{"formula": "MgNiMn3O8", "sg": "R-3m", "xc": "r2SCAN+U shifted to the HSE06 gap", "refractive index perpendicular to the c axis at 589 nm": 2.52, "c-axis refractive index at 589 nm": 2.20}
{"formula": "lithium manganese(III,IV) oxide (LiMn2O4)", "sg": "C2/m", "xc": "r2SCAN+U", "ratio of bulk to shear moduli (K/G)": 1.98, "longitudinal wave velocity [km/s]": 7.21, "shear-wave speed cs [km/s]": 3.96, "Debye velocity [km/s]": 4.41, "Debye temperature [K]": 608, "minimum lattice thermal conductivity κ_min [W m-1 K-1]": 1.8}
{"formula": "MoMnCo21B6", "sg": "F-43m", "xc": "r2SCAN", "Mo 4d PDOS per atom integrated over occupied states": 5.3, "centroid of the occupied Mo 4d PDOS (EF = 0) [eV]": -3.32, "Mn 3d PDOS per atom integrated over occupied states": 5.7, "centroid of the occupied Mn 3d PDOS (EF = 0) [eV]": -2.24, "Co 3d PDOS per atom integrated over occupied states": 7.8, "centroid of the occupied Co 3d PDOS (EF = 0) [eV]": -2.58}
{"formula": "Sr2NiO3I", "sg": "P4/nmm", "xc": "PBEsol", "elastic modulus C13 [GPa]": 16.43, "elastic modulus C33 [GPa]": 29.04, "elastic modulus C44 [GPa]": 11.32, "maximum site-projected spin moment [μB]": 0.626, "polycrystalline Poisson's ratio ν (Hill average)": 0.244, "polycrystalline P-wave velocity [km/s]": 3.469}
{"formula": "C9H9Cl2N3O3S", "sg": "P-1", "xc": "r2SCAN+rVV10", "N 2p PDOS per atom integrated over occupied states": 3.5, "occupied N 2p band center relative to the valence band maximum [eV]": -5.80, "S 3p PDOS per atom integrated over occupied states": 1.4, "occupied S 3p band center relative to the valence band maximum [eV]": -5.96, "Cl 3p PDOS per atom integrated over occupied states": 5.0, "occupied Cl 3p band center relative to the valence band maximum [eV]": -2.97}
{"formula": "MoHfTaC3", "sg": "Imm2", "xc": "PBEsol", "remark": "without LO-TO splitting", "ω_max(Γ) [1/cm]": 666}
{"formula": "Sr2LaSbO6", "sg": "P21/c", "xc": "r2SCAN", "volume per atom [Å³ per atom]": 15}
{"formula": "MgCu4Al", "sg": "F-43m", "case": "on the lattice of MgCu4In", "xc": "PBEsol", "remark": "without LO-TO splitting", "ω_max(Γ) [1/cm]": 314}
{"formula": "(NH4)3Ga2(PO4)3", "sg": "C2/c", "xc": "r2SCAN", "hole band mass in a direction inclined at 9° to [100] [m_e]": 2.2, "hole effective mass along b [m_e]": 5.8, "mh* (9° from c*) [m_e]": 14}
{"formula": "Sr3Au3Zn8", "sg": "C2/m", "xc": "r2SCAN", "formation energy per atom [eV atom⁻¹]": -0.4}
{"formula": "BaPb(SO4)2", "sg": "Pmc21", "xc": "r2SCAN", "Ba 5p PDOS per atom integrated over occupied states": 6.0, "occupied Ba 5p band center relative to the valence band maximum [eV]": -9.92, "Pb 6s PDOS per atom integrated over occupied states": 2.0, "occupied Pb 6s band center relative to the valence band maximum [eV]": -4.85, "Pb 6p PDOS per atom integrated over occupied states": 0.7, "occupied Pb 6p band center relative to the valence band maximum [eV]": -3.94}
{"formula": "TlPb2AlF8", "sg": "P-1", "xc": "r2SCAN", "energy separation between the two highest valence bands [eV]": 0.02}
{"formula": "Ta5Sb4", "sg": "I4/m", "xc": "r2SCAN", "theoretical bandgap [eV]": 0.0}
{"formula": "La5Si3P", "sg": "P63/mcm", "xc": "r2SCAN", "position of the reflectivity dip [nm]": 740, "reflectivity at the bottom of the spectral dip [%]": 40}
{"formula": "cubic yttrium sesquioxide", "case": "H_{i}–N_{O} center", "xc": "HSE06", "remark": "the host may rearrange around N_O–H_i(+5); N_O–H_i(+5) may not be converged", "defect magnetic moment μ in the q = +5 state [μB]": 1}
{"formula": "PbZn4S3Se2", "sg": "C2/m", "xc": "HSE06", "theoretical bandgap [eV]": 0.7}